{"formula": "La3NiGa8Al2", "sg": "Pmmm", "xc": "r2SCAN", "partial DOS of La 5d states at EF per eV and La atom": 0.53, "partial DOS of La 4f states at EF per eV and La atom": 0.062, "partial DOS of Ni 3d states at EF per eV and Ni atom": 0.12, "partial DOS of Ga 4s states at EF per eV and Ga atom": 0.012, "partial DOS of Ga 4p states at EF per eV and Ga atom": 0.15, "partial DOS of Al 3p states at EF per eV and Al atom": 0.15}
{"formula": "NaLi2UCl6", "sg": "R3", "xc": "r²SCAN+U", "Li–Cl nearest-neighbor distance [Å]": 2.49, "Na–Cl nearest-neighbor distance [Å]": 2.77, "U–Cl nearest-neighbor distance [Å]": 2.77}
{"formula": "TlCuScF6", "sg": "C2", "xc": "r²SCAN+U", "computed minimum direct band gap [eV]": 2.81, "computed fundamental gap including spin–orbit effects [eV]": 2.73}
{"formula": "Ba8NiAu2", "sg": "C2/m", "xc": "r2SCAN", "electric field gradient (EFG) Vzz at nickel nuclei [×10²¹ V/m²]": -2.29, "nickel electric field gradient (EFG) asymmetry parameter": 0.44, "magnitude of CQ(Ni) [MHz]": 8.99, "highest Ni NQR frequency [MHz]": 4.63}
{"formula": "film of a-Si2Tb2O7 on InP", "xc": "r²SCAN with hybrid band edges", "remark": "a learned potential made the glass; this method failed its lab check; 4f levels left out", "electron tunneling barrier [eV]": 3.261, "hole tunneling barrier [eV]": 2.652}
{"formula": "Ta3Nb2Ru", "sg": "Imma", "xc": "r2SCAN", "imaginary part of the interband dielectric function at 0.5 eV": 104, "imaginary part of the interband dielectric function at 0.75 eV": 46, "imaginary part of the interband dielectric function at 1 eV": 30, "imaginary part of the interband dielectric function at 1.25 eV": 28, "imaginary part of the interband dielectric function at 1.5 eV": 28, "imaginary part of the interband dielectric function at 2 eV": 24}
{"formula": "BaMgO2", "sg": "Cmcm", "case": "at 300 K", "xc": "r2SCAN", "median phonon MFP for thermal transport [nm]": 21, "median speed of heat-carrying phonons [km s⁻¹]": 2.9, "τ_median of heat-conducting phonons [ps]": 8.0}
{"formula": "MnRuPtAl", "sg": "F-43m", "xc": "r2SCAN", "mean atomic volume [Å3/atom]": 13.9}